r2SCAN run on RhPt₆In (C2/m, monoclinic) finished: n(Rh 4d) per atom summed over filled states = 8.2, E_F-referenced center of mass of the occupied Rh 4d partial DOS = -2.64 eV, n(Pt 5d) per atom summed over filled states = 9.0, E_F-referenced center of mass of the occupied Pt 5d partial DOS = -3.29 eV, n(In 5s) per atom summed over filled states = 1.1, E_F-referenced center of mass of the occupied In 5s partial DOS = -7.16 eV
r2SCAN run on Mg₂NiRhSb₂ (Ibam, orthorhombic) finished: n(Ni 3d) per atom summed over filled states = 9.0, E_F-referenced center of mass of the occupied Ni 3d partial DOS = -1.89 eV, n(Rh 4d) per atom summed over filled states = 8.7, E_F-referenced center of mass of the occupied Rh 4d partial DOS = -2.78 eV, n(Sb 5s) per atom summed over filled states = 1.7, E_F-referenced center of mass of the occupied Sb 5s partial DOS = -10.10 eV
r2SCAN run on GdOCl (P4/nmm, tetragonal) finished: n(Cl 3p) per atom summed over filled states = 5.5, occupied Cl 3p band centre relative to the VBM = -1.97 eV
r2SCAN run on K₃Ta₃Si₂O₁₃ (P-62m, hexagonal) finished: n(O 2p) per atom summed over filled states = 5.0, occupied O 2p band centre relative to the VBM = -2.47 eV
r2SCAN+rVV10 run on C₆H₆CuIN₂O (P2₁/c, monoclinic) finished: n(N 2p) per atom summed over filled states = 3.6, occupied N 2p band centre relative to the VBM = -6.29 eV, n(H 1s) per atom summed over filled states = 0.6, occupied H 1s band centre relative to the VBM = -7.67 eV, n(I 5p) per atom summed over filled states = 5.5, occupied I 5p band centre relative to the VBM = -3.13 eV
r2SCAN run on ScCu₄Ga (F-43m, cubic) finished: n(Sc 3d) per atom summed over filled states = 1.9, E_F-referenced center of mass of the occupied Sc 3d partial DOS = -2.66 eV, n(Cu 3d) per atom summed over filled states = 9.7, E_F-referenced center of mass of the occupied Cu 3d partial DOS = -3.32 eV, n(Ga 4s) per atom summed over filled states = 1.3, E_F-referenced center of mass of the occupied Ga 4s partial DOS = -6.75 eV
r2SCAN run on V₃PdAu (I4mm, tetragonal) finished: n(V 3d) per atom summed over filled states = 3.9, E_F-referenced center of mass of the occupied V 3d partial DOS = -1.84 eV, n(Pd 4d) per atom summed over filled states = 9.3, E_F-referenced center of mass of the occupied Pd 4d partial DOS = -3.38 eV, n(Au 5d) per atom summed over filled states = 9.6, E_F-referenced center of mass of the occupied Au 5d partial DOS = -5.03 eV
r2SCAN+rVV10 run on C10H18O10Sr (P-1) finished: n(H 1s) per atom summed over filled states = 0.6, occupied H 1s band centre relative to the VBM = -5.03 eV, n(C 2p) per atom summed over filled states = 2.5, occupied C 2p band centre relative to the VBM = -4.57 eV, n(O 2p) per atom summed over filled states = 4.8, occupied O 2p band centre relative to the VBM = -3.28 eV